| Formula | Symmetry | Theory | Result |
|---|---|---|---|
| Pd5IrTe4 | C2 | r2SCAN | conventional cell volume 424.0 Å³; number of formula units Z 2 |
| Nb6AlSnC2 | Fm-3m | MACE-MPA-0 (machine-learned potential) | conventional cell volume 624.4 Å³; number of atoms in the cell 40 |
| AcPd2Ge2 | I4/mmm | PBEsol | conventional cell volume (10 atoms) 199.1 Å³ |
| orthorhombic BiSbSe3 | - | r²SCAN+D4 | conventional cell volume (Z = 4) 565.6 Å³ |
| RhAl3 | Pm-3m | PET-MAD-S 1.6 (machine-learned potential) | conventional cell volume 56.06 Å³; number of atoms in the cell 4 |
| ZrBi | P2_13 | PET-OMAD-S (machine-learned potential) | conventional cell volume (Z = 4) 190.2 Å³ |
| tetragonal thallium indium diselenide | I4/mcm | r2SCAN | conventional cell volume (16 atoms) 461.8 Å³ |
| PtSnSe | P2_13 | PET-OMat-S (machine-learned potential) | conventional cell volume 257.9 Å³; number of formula units Z 4 |
| RbLaSe2 | R-3m | PET-OMat-S (machine-learned potential) | conventional cell volume (hexagonal axes, Z = 3) 416.9 Å³ |
| LaPtSn | P-62m | PBE | conventional cell volume (9 atoms) 217.8 Å³ |
| Pb2SSe | R-3m | PBEsol | conventional cell volume (hexagonal axes, 12 atoms) 324.2 Å³; volume per atom 27.02 Å³ |
| VWC | P3m1 | r2SCAN | conventional cell volume 34.83 Å³; number of formula units Z 1 |